1. hexagonal lanthanum oxysulphide: AMSET without the carriers' screening of phonons (r²SCAN's bands fitted to HSE06's, with spin-orbit coupling) AMSET-calculated hole mobility μh at 900 K 1 cm²/(V s), AMSET-calculated p-type power factor maximized over carrier concentration at 900 K 3.4 μW/(cm K²), S (AMSET, p = 10¹⁹ cm⁻³, T = 900 K) 524 uV/K, peak p-type ZT at 900 K with an assumed lattice thermal conductivity 0.26, hole mobility μh at 900 K along the second-highest-mobility axis (AMSET) 1 cm²/(V s), inverse hole lifetime due to polar phonons in the impurity-free crystal at 900 K 754.2 per ps